DFT results

ordered Pt₃In₀.₇₅Ga₀.₂₅ (P4/mmm) was studied in r2SCAN, where its elastic constant (C11) equals 289 GPa, its elastic constant (C12) equals 194 GPa, its elastic constant (C13) equals 190 GPa, its elastic constant (C33) equals 293 GPa, its elastic constant (C44) equals 85.5 GPa and its elastic constant (C66) equals 86.5 GPa. Within r2SCAN, aluminum zirconium nitride (AlZr₄N₃) (P6₃/mmc) is found to have an elastic constant (C11) of 350 GPa, an elastic constant (C12) of 114 GPa, an elastic constant (C13) of 119 GPa, an elastic constant (C33) of 308 GPa and an elastic constant (C44) of 141 GPa. barium molybdenum oxide (Ba₃MoO₆) (P2₁/c) was studied in r2SCAN, where its elastic constant (C11) equals 142 GPa, its elastic constant (C12) equals 104 GPa, its elastic constant (C13) equals 75.7 GPa, its elastic constant (C22) equals 138 GPa, its elastic constant (C23) equals 62.2 GPa and its elastic constant (C33) equals 165 GPa. NbSbO₄ (P1̄) was studied in r2SCAN, where its elastic constant (C44) equals 28.7 GPa, its elastic constant (C55) equals 46.6 GPa, its elastic constant (C66) equals 53.9 GPa, its elastic constant (C14) equals 0.7 GPa, its elastic constant (C15) equals 9.9 GPa and its elastic constant (C16) equals 24.8 GPa. Within r2SCAN, CdZn2O3 (Cc) is found to have an elastic constant (C44) of 28.3 GPa, an elastic constant (C55) of 24.8 GPa, an elastic constant (C66) of 38.1 GPa, an elastic constant (C15) of 19.8 GPa, an elastic constant (C25) of -15.1 GPa and an elastic constant (C35) of 0.8 GPa. MgPt₆Cu intermetallic (Fm3̄m) was studied in r2SCAN, where its elastic constant (C11) equals 299 GPa, its elastic constant (C12) equals 187 GPa and its elastic constant (C44) equals 97.3 GPa. Within r2SCAN+U, zinc cobalt manganese fluoride (ZnCoMnF₆) (P3̄1c) is found to have an elastic constant (C11) of 156 GPa, an elastic constant (C12) of 88.1 GPa, an elastic constant (C13) of 79.5 GPa, an elastic constant (C33) of 102 GPa, an elastic constant (C44) of 47.0 GPa and an elastic constant (C15) of 3.6 GPa. Within r2SCAN, indium gallium oxide (In₂Ga₄O₉) (P3̄c1) is found to have an elastic constant (C11) of 364 GPa, an elastic constant (C12) of 178 GPa, an elastic constant (C13) of 128 GPa, an elastic constant (C33) of 316 GPa, an elastic constant (C44) of 70.4 GPa and an elastic constant (C14) of 18.4 GPa. calcium scandium tantalum oxide (Ca₂ScTaO₆) (P2₁/m) was studied in r2SCAN, where its elastic constant (C46) equals 1.8 GPa. Within r2SCAN, magnesium palladium antimonide (MgPd₂Sb) (Fm3̄m) is found to have an elastic constant (C11) of 136 GPa, an elastic constant (C12) of 110 GPa and an elastic constant (C44) of 53.6 GPa. Within r2SCAN, LaZr2 (Cmcm) is found to have an elastic constant (C11) of 116 GPa, an elastic constant (C12) of 25.6 GPa, an elastic constant (C13) of 32.7 GPa, an elastic constant (C22) of 84.7 GPa, an elastic constant (C23) of 38.7 GPa and an elastic constant (C33) of 128 GPa. Within r2SCAN, cobalt tin selenide (Co₄SnSe₈) (F4̄3m) is found to have an elastic constant (C11) of 94.0 GPa, an elastic constant (C12) of 54.3 GPa and an elastic constant (C44) of 43.1 GPa. W₂Cr₃Fe intermetallic (R3̄m) was studied in r2SCAN, where its elastic constant (C11) equals 421 GPa, its elastic constant (C12) equals 229 GPa, its elastic constant (C13) equals 184 GPa, its elastic constant (C33) equals 440 GPa, its elastic constant (C44) equals 99.5 GPa and its elastic constant (C14) equals 16.0 GPa. Within r2SCAN, Sc4Ir3Ag (P4/mmm) is found to have an elastic constant (C11) of 249 GPa, an elastic constant (C12) of 88.1 GPa, an elastic constant (C13) of 99.0 GPa, an elastic constant (C33) of 187 GPa, an elastic constant (C44) of 70.1 GPa and an elastic constant (C66) of 61.2 GPa. YAsS₃ (Ama2) was studied in r2SCAN+rVV10 and r2SCAN, where its elastic constant (C44) equals 28.0 GPa, its elastic constant (C55) equals 8.6 GPa and its elastic constant (C66) equals 12.7 GPa. ZrRh₂Cu intermetallic (P4/mmm) was studied in r2SCAN, where its elastic constant (C11) equals 284 GPa, its elastic constant (C12) equals 144 GPa, its elastic constant (C13) equals 164 GPa, its elastic constant (C33) equals 285 GPa, its elastic constant (C44) equals 103 GPa and its elastic constant (C66) equals 115 GPa.